DFT results

| Compound | Space group | Functional | Result |
|---|---|---|---|
| TaReTe4 | #38 | r²SCAN+rVV10 | unit cell volume 319.5 Å³; number of formula units Z 2 |
| RbBaRhH6 | #216 | r2SCAN | unit cell volume (36 atoms) 542.5 Å³ |
| Ga6B | #28 | r2SCAN | unit cell volume 978.3 Å³; number of formula units Z 8 |
| In2Al2SSe3 | Pm | HSE06+D3(BJ) | unit cell volume (8 atoms) 199.3 Å³ |
| In2Ga2BNP4 | #8 | HSE06 | unit cell volume (20 atoms) 363.7 Å³ |
| Y4N2Te3 | P21/c | r²SCAN+rVV10 | unit cell volume (36 atoms) 929.5 Å³ |
| ordered Hf0.5Ti0.5O2 | #113 | r2SCAN | unit cell volume (12 atoms) 137.6 Å³ |
| Ag8Cd | #139 | PBEsol | unit cell volume (18 atoms) 305.1 Å³ |
| CaCoNiSn2 | #119 | LDA | unit cell volume 189.4 Å³; number of atoms in the cell 10 |
| ordered Hf0.5Ti0.5Te2 | #7 | LDA | unit cell volume (12 atoms) 312.4 Å³ |
| BaSrTa2N2Se4 | #107 | r²SCAN+rVV10 | unit cell volume (20 atoms) 442.5 Å³; volume per atom 22.12 Å³ |
| Mg2Ta3O8 | #12 | PBEsol | unit cell volume 304.5 Å³; number of atoms in the cell 26; volume per atom 11.71 Å³ |
| Y3PtAl3Sn2 | P-62m | PBEsol | unit cell volume 192.2 Å³; number of atoms in the cell 9 |
| CsTaOBrF3 | #1 | SevenNet-l3i5+D3(BJ) (machine-learned potential) | unit cell volume (7 atoms) 163.5 Å³ |
| MoHfS4 | P-6m2 | PBE+D3(BJ) | unit cell volume 115.1 Å³; number of atoms in the cell 6; volume per atom 19.18 Å³ |
| Ta2Nb5N7 | C2/m | MACE-MPA-0 (machine-learned potential) | unit cell volume 314.3 Å³; number of formula units Z 2 |